Simulation summary

ScPtCu (Cmcm, #63) was studied in r²SCAN, where its cell volume (Z = 4) equals 196.0 Å³.
BiScSe₃ (P2₁/m, #11) was studied in r2SCAN+rVV10, where its cell volume (10 atoms) equals 273.9 Å³.
Within PBEsol, Rb₂LiMoF₆ (Fm3̄m, #225) is found to have a cell volume (40 atoms) of 572.3 Å³.
Within r²SCAN, InRuO4 (Cmmm) is found to have a cell volume of 143.0 Å³ and a number of formula units Z of 2.